Simulation summary

Calculations on monoclinic Co$_2$NiTe$_6$ [C2/m] with r2SCAN yield a unit-cell volume (Z = 2) of 403.0 Å³.
With PBEsol, we obtain for orthorhombic AlSn$_5$Zn$_6$Zr$_4$ [Fmmm] a conventional cell volume of 1193 Å³ and a number of atoms in the cell of 64.
With PET-OMat-S (machine-learned potential), we obtain for tetragonal Al$_2$CoTi [P4/mmm] a unit-cell volume (Z = 1) of 56.35 Å³.
With r2SCAN, we obtain for tetragonal CrHf$_2$N$_4$Nb [I$\bar{4}$m2] a cell volume V (16 atoms) of 174.0 Å³.
With HSEsol, we obtain for Li2MgGeSe4 [I-42m] a unit cell volume (Z = 2) of 375.4 Å³.
Calculations on orthorhombic Co$_6$Ga$_6$Y [Immm] with r2SCAN yield a unit-cell volume of 357.5 Å³ and a number of atoms in the cell of 26.
With PET-OMat-S (machine-learned potential), we obtain for hexagonal BiFeSbSc$_3$Ti$_3$ [P$\bar{6}$] a cell volume (Z = 1) of 182.0 Å³.
With r2SCAN, we obtain for rhombohedral B$_2$H$_8$Na$_3$ [R$\bar{3}$m] a cell volume V (hexagonal axes) of 470.3 Å³, a number of formula units Z of 3 and a volume per atom of 12.06 Å³.
Calculations on orthorhombic Ge$_2$SSe [Pmm2] with vdW-DF-C09 yield a unit cell volume of 86.78 Å³, a number of formula units Z of 1 and a volume per atom of 21.70 Å³.
With r2SCAN, we obtain for cubic Mn$_3$Si [Pm$\bar{3}$n] (remark: doubtful) a unit cell volume (8 atoms) of 90.72 Å³ and a volume per atom of 11.34 Å³.
Calculations on monoclinic F$_8$PdZr [C2/c] with r²SCAN+rVV10 yield a cell volume V of 551.2 Å³ and a number of atoms in the cell of 40.
With HSE06, we obtain for monoclinic Cd$_2$MgTe$_3$ [Cc] a unit-cell volume (Z = 4) of 834.2 Å³.
Calculations on tetragonal BaO$_{12}$Rb$_2$V$_4$ [P4/mmm] with PBE+U yield a unit cell volume (19 atoms) of 384.9 Å³.
Calculations on NaO$_6$ScSi$_2$ pyroxene with r2SCAN yield a unit cell volume of 456.0 Å³ and a number of formula units Z of 4.
With rev-vdW-DF2, we obtain for rhombohedral PtSbTe$_3$ [R$\bar{3}$m] a unit cell volume (hexagonal axes) of 822.0 Å³ and a number of atoms in the cell of 30.
Calculations on orthorhombic Dy$_2$SbSe [Pmmn] with r2SCAN yield a cell volume (8 atoms) of 212.8 Å³.